{"formula": "Cd1 Cu2 Ge1 S2 Te2", "sg": "Fmm2", "xc": "r2SCAN meta-GGA", "per-atom electron population of the occupied Cu(3d) states": 9.8, "copper 3d band centre (filled states only, valence band top at zero) [eV]": -2.21, "per-atom electron population of the occupied Cd(4d) states": 10, "cadmium 4d band centre (filled states only, valence band top at zero) [eV]": -9.19, "per-atom electron population of the occupied Ge(4s) states": 1.4, "germanium 4s band centre (filled states only, valence band top at zero) [eV]": -10.20}
{"formula": "KNaEuNbO5", "sg": "P4/nmm", "xc": "r2SCAN meta-GGA", "per-atom electron population of the occupied Nb(4d) states": 2.6, "niobium 4d band centre (filled states only, valence band top at zero) [eV]": -3.65, "per-atom electron population of the occupied O(2p) states": 4.9, "oxygen 2p band centre (filled states only, valence band top at zero) [eV]": -2.23}
{"formula": "Ag1 Y2 Zn5", "sg": "Cmcm", "xc": "r2SCAN meta-GGA", "per-atom electron population of the occupied Y(4d) states": 2.5, "centre of gravity of the occupied Y 4d states with respect to the Fermi energy [eV]": -2.00, "per-atom electron population of the occupied Ag(4d) states": 9.8, "centre of gravity of the occupied Ag 4d states with respect to the Fermi energy [eV]": -5.25, "per-atom electron population of the occupied Zn(3d) states": 10, "centre of gravity of the occupied Zn 3d states with respect to the Fermi energy [eV]": -7.44}
{"formula": "RbFe2Se3", "sg": "Cmcm", "xc": "r²SCAN+rVV10", "per-atom electron population of the occupied Rb(4p) states": 6.0, "rubidium 4p band centre (filled states only, valence band top at zero) [eV]": -10.74, "per-atom electron population of the occupied Fe(3d) states": 6.4, "iron 3d band centre (filled states only, valence band top at zero) [eV]": -3.15, "per-atom electron population of the occupied Se(4p) states": 4.8, "selenium 4p band centre (filled states only, valence band top at zero) [eV]": -2.62}
{"formula": "Co1 I1 O8 Sc2", "sg": "Cmmm", "xc": "r2SCAN meta-GGA", "per-atom electron population of the occupied Co(3d) states": 6.8, "cobalt 3d band centre (filled states only, valence band top at zero) [eV]": -3.35, "per-atom electron population of the occupied Sc(3d) states": 1.2, "scandium 3d band centre (filled states only, valence band top at zero) [eV]": -3.10, "per-atom electron population of the occupied I(5p) states": 1.4, "iodine 5p band centre (filled states only, valence band top at zero) [eV]": -6.86}
{"formula": "Ga1 H1 Si1 Sr1", "sg": "P3m1", "xc": "r2SCAN meta-GGA", "per-atom electron population of the occupied Ga(4s) states": 1.1, "gallium 4s band centre (filled states only, valence band top at zero) [eV]": -7.53, "per-atom electron population of the occupied Ga(4p) states": 2.3, "gallium 4p band centre (filled states only, valence band top at zero) [eV]": -3.84, "per-atom electron population of the occupied Si(3p) states": 3.4, "silicon 3p band centre (filled states only, valence band top at zero) [eV]": -2.08}
{"formula": "Ag1 As1 F6", "sg": "P-31c", "xc": "r2SCAN meta-GGA", "per-atom electron population of the occupied Ag(4d) states": 10, "silver 4d band centre (filled states only, valence band top at zero) [eV]": -0.40, "per-atom electron population of the occupied As(4s) states": 0.6, "arsenic 4s band centre (filled states only, valence band top at zero) [eV]": -10.90, "per-atom electron population of the occupied As(4p) states": 0.9, "arsenic 4p band centre (filled states only, valence band top at zero) [eV]": -7.14}
{"formula": "Cl5 Gd3 O6 Si2", "sg": "C2/m", "xc": "r2SCAN meta-GGA", "per-atom electron population of the occupied Gd(5d) states": 1.2, "gadolinium 5d band centre (filled states only, valence band top at zero) [eV]": -2.13, "per-atom electron population of the occupied Gd(4f) states": 7.1, "gadolinium 4f band centre (filled states only, valence band top at zero) [eV]": -2.79, "per-atom electron population of the occupied Si(3p) states": 0.9, "silicon 3p band centre (filled states only, valence band top at zero) [eV]": -4.40}
{"formula": "F1 O5 Rb1 U2", "sg": "P4/mmm", "xc": "r²SCAN+U", "per-atom electron population of the occupied Rb(4p) states": 5.9, "rubidium 4p band centre (filled states only, valence band top at zero) [eV]": -9.28, "per-atom electron population of the occupied U(6d) states": 1.5, "uranium 6d band centre (filled states only, valence band top at zero) [eV]": -3.63, "per-atom electron population of the occupied U(5f) states": 2.5, "uranium 5f band centre (filled states only, valence band top at zero) [eV]": -1.42}
{"formula": "Sr2Ca3Rh2", "sg": "C2/m", "xc": "r2SCAN meta-GGA", "per-atom electron population of the occupied Rh(4d) states": 9.1, "centre of gravity of the occupied Rh 4d states with respect to the Fermi energy [eV]": -1.54}
{"formula": "C1 Hf1 N1 Ti1", "sg": "R3m", "xc": "r2SCAN meta-GGA", "per-atom electron population of the occupied Hf(5d) states": 2.5, "centre of gravity of the occupied Hf 5d states with respect to the Fermi energy [eV]": -4.50, "per-atom electron population of the occupied Ti(3d) states": 2.5, "centre of gravity of the occupied Ti 3d states with respect to the Fermi energy [eV]": -3.68, "per-atom electron population of the occupied C(2p) states": 3.4, "centre of gravity of the occupied C 2p states with respect to the Fermi energy [eV]": -3.70}
{"formula": "Cu9 Ni3 Sr1", "sg": "C2/m", "xc": "r2SCAN meta-GGA", "per-atom electron population of the occupied Ni(3d) states": 9.0, "centre of gravity of the occupied Ni 3d states with respect to the Fermi energy [eV]": -1.57, "per-atom electron population of the occupied Cu(3d) states": 9.8, "centre of gravity of the occupied Cu 3d states with respect to the Fermi energy [eV]": -2.96}
{"formula": "Ta4InAlC2", "sg": "P-6m2", "xc": "r2SCAN meta-GGA", "per-atom electron population of the occupied Ta(5d) states": 3.9, "centre of gravity of the occupied Ta 5d states with respect to the Fermi energy [eV]": -3.59, "per-atom electron population of the occupied In(5s) states": 1.0, "centre of gravity of the occupied In 5s states with respect to the Fermi energy [eV]": -6.50, "per-atom electron population of the occupied In(5p) states": 2.2, "centre of gravity of the occupied In 5p states with respect to the Fermi energy [eV]": -3.95}
{"formula": "In2 S3 Si1", "sg": "P-1", "xc": "r²SCAN+rVV10", "per-atom electron population of the occupied In(5s) states": 1.7, "indium 5s band centre (filled states only, valence band top at zero) [eV]": -3.67, "per-atom electron population of the occupied In(5p) states": 1.1, "per-atom electron population of the occupied Si(3p) states": 2.2, "per-atom electron population of the occupied S(3p) states": 4.6, "sulfur 3p band centre (filled states only, valence band top at zero) [eV]": -3.89}
{"formula": "La6 Ni1 Sn2", "sg": "Fm-3m", "xc": "r2SCAN meta-GGA", "per-atom electron population of the occupied La(5d) states": 2.3, "centre of gravity of the occupied La 5d states with respect to the Fermi energy [eV]": -1.60, "per-atom electron population of the occupied La(4f) states": 0.2, "centre of gravity of the occupied La 4f states with respect to the Fermi energy [eV]": -1.37, "per-atom electron population of the occupied Ni(3d) states": 8.7, "centre of gravity of the occupied Ni 3d states with respect to the Fermi energy [eV]": -3.16}
{"formula": "Ni1 Sn2 Y2", "sg": "C2/m", "xc": "r2SCAN meta-GGA", "per-atom electron population of the occupied Y(4d) states": 2.1, "centre of gravity of the occupied Y 4d states with respect to the Fermi energy [eV]": -2.05, "per-atom electron population of the occupied Ni(3d) states": 8.9, "centre of gravity of the occupied Ni 3d states with respect to the Fermi energy [eV]": -1.75, "per-atom electron population of the occupied Sn(5s) states": 1.3, "centre of gravity of the occupied Sn 5s states with respect to the Fermi energy [eV]": -7.80}